DFT results

cesium nickel oxide (Cs3NiO4) in I-42m, No. 121
functional: r2SCAN
ρ: 4.50 g cm⁻³
cohesive energy of the solid: 3.37 eV/atom

titanium silicide (Ti3Si) in Pm-3n, No. 223
functional: r2SCAN
ρ: 4.58 g cm⁻³
cohesive energy of the solid: 5.13 eV/atom
DOS at EF: 1.19 per eV per atom

yttrium manganese sulfide (Y2MnS4) in Cmc2_1, No. 36
functional: r2SCAN+rVV10
ρ: 4.02 g cm⁻³
energy relative to the most stable decomposition products: 28 meV/atom
cohesive energy of the solid: 5.51 eV/atom
lab value: density = 3.94 g/cm³ (MnY2S4 type)

lithium nickel cobalt oxide (LiNiCoO4) in Imma, No. 74
functional: r2SCAN+U
ρ: 4.99 g cm⁻³
energy relative to the most stable decomposition products: -24 meV/atom

SnAsTe3 in R3m
functional: r2SCAN+rVV10
ρ: 6.41 g cm⁻³
energy relative to the most stable decomposition products: 26 meV/atom
cohesive energy of the solid: 2.90 eV/atom
DOS at EF: 0.47 per eV per atom

Sb8O11 in Imm2, No. 44
functional: r2SCAN
ρ: 5.32 g cm⁻³
energy relative to the most stable decomposition products: 41 meV/atom
cohesive energy of the solid: 4.03 eV/atom

AuCu3-type YIn3 in Pm-3m, No. 221, no spin
functional: r2SCAN
ρ: 7.33 g cm⁻³
cohesive energy of the solid: 3.36 eV/atom
DOS at EF: 0.49 per eV per atom

TmAuSi in P-6m2
functional: r2SCAN
ρ: 11.31 g cm⁻³
energy relative to the most stable decomposition products: -14 meV/atom
DOS at EF: 0.17 per eV per atom